Task: estimate the revPBE+D3 result for Ru2Si3 in Pbcn.
Answer: E_form -0.76 eV per atom

Task: estimate the r2SCAN result for Ti10CSb6 in P-31m, #162.
Answer: NN Ti–C separation 2.18 angstrom, Ti–Ti nearest-neighbor distance 2.71 angstrom and NN Ti–Sb separation 2.75 angstrom

Q: What does r2SCAN give for Pd3Ni5 in P4/mmm, #123?
A: The Ni 3d electron count per atom (filled states) is 8.8, the barycentre of the filled part of the Ni 3d band referenced to the Fermi energy is -2.22 eV, the Pd 4d electron count per atom (filled states) is 9.3 and the barycentre of the filled part of the Pd 4d band referenced to the Fermi energy is -2.86 eV.

Task: estimate the PBEsol result for the (11-20) face of AgYS2 in P3m1, #156 (slab thickness = 10.0 Å).
Answer: surface energy 0.67 J/m2

In the lab, VO (rock-salt, Fm-3m) shows a density of 5.758 g/cm³ (287 K).
Q: What does HSE06 give for vanadium(II) oxide (VO) in Pmmn, #59?
A: The calculated Eg^dir is 3.59 eV, the ρ is 5.64 g/cm^3 and the ΔE vs. competing phases is -39 meV per atom.

Q: What does HSE06 give for TaTi2ZrN in P4/mmm, #123 (remark: doubtful: the cell and its end members may not have kept one structure)?
A: The formation energy referenced to the Pm-3m phases of Ti3TaN and Zr3TaN is 22.60 meV per atom.

Task: estimate the BEEF-vdW result for CdZn4La6Si in Cmmm, #65.
Answer: DOS within ~0.4 eV of EF 0.940 states/eV per atom

Task: estimate the r2SCAN+rVV10 result for C8H20ClLiO8 in C2/c, #15.
Answer: H 1s electron count per atom (filled states) 0.8, occupied H 1s band centre relative to the VBM -5.12 eV, C 2p electron count per atom (filled states) 2.9, occupied C 2p band centre relative to the VBM -4.69 eV, O 2p electron count per atom (filled states) 4.6 and occupied O 2p band centre relative to the VBM -3.25 eV

Task: estimate the r2SCAN+U result for Mn2SiF8 in C2/m, #12.
Answer: bulk modulus K 93 GPa

Task: estimate the r2SCAN result for the (0001) face of Ni9Y2La in R-3m, #166 (outermost layer half a plane of Ni, subsurface Y).
Answer: out-of-plane displacement of outer nickel atoms (positive away from the slab centre) -0.22 angstrom

Q: What does r2SCAN give for langbeinite-type Be3Zn2K2F12?
A: The NN Be–F separation is 1.53 angstrom, the NN Zn–F separation is 1.99 angstrom and the NN K–F separation is 2.80 angstrom.

Q: What does HSE06 give for Bi2I4O13 in P2_12_12_1, #19?
A: The calculated Eg^dir is 4.29 eV.

Task: estimate the r2SCAN+rVV10 with HSE06 band edges result for N at the Se position (N_Se) in Bi2Se2S in R3m, #160 (at (0, 0, 0.39) on Wyckoff site 3a, growth optimized to form this defect) (remark: further charges may be stable).
Answer: E_f(q = +3, EF = E_VBM) 3.81 eV, E_f(q = +2, EF = E_VBM) 3.64 eV, E_f(q = +1, EF = E_VBM) 3.51 eV and E_f(q = -1, EF = E_VBM) 3.56 eV

Task: estimate the r2SCAN+rVV10 with HSE06 band edges result for Al at the Ge position (Al_Ge) in K2GeSe3 in P-1, #2 (under the most favorable growth conditions for the defect) (remark: further charges may be stable).
Answer: energy of defect formation with the Fermi level at the gap centre 0.43 eV

Q: What does PBEsol give for Zn at the Ga position (Zn_Ga) (site 2 of 2) in Ga2In2P3Sb in P1, #1 (site fraction 1/8) (remark: doubtful)?
A: The cell spin magnetic moment is 0.371 μ_B and the largest on-site spin moment is 0.039 μ_B.

Q: What does r2SCAN give for Ca3C3Se in P1 (at 300 K)?
A: The size of cubic forces relative to harmonic forces in per cent for classical thermal motion is 16, the percentage of the inverse lifetime of heat-carrying phonons due to four-phonon collisions is 13 and the percentage of lattice thermal conductivity from wave-like tunnelling is 8.